Calculated properties

monoclinic Bi1 Sb3 Te6 (space group Pm), sheet, number of layers: 2 by PBE+D3(BJ) -> cleavage energy 0.5 J/m2
CuI-V, sheet, number of layers: 3 by PBE+D3(BJ) -> cleavage energy 0.4 J/m2
orthorhombic Mo1 S1 Se1 (space group Imm2), sheet, number of layers: 2 by PET-OMat-S+D3(BJ) (machine-learned potential) -> cleavage energy 0.5 J/m2
orthorhombic Mo1 S4 W1 (space group Pmmn), sheet, number of layers: 3 by SevenNet-l3i5+D3(BJ) (machine-learned potential) -> cleavage energy 0.6 J/m2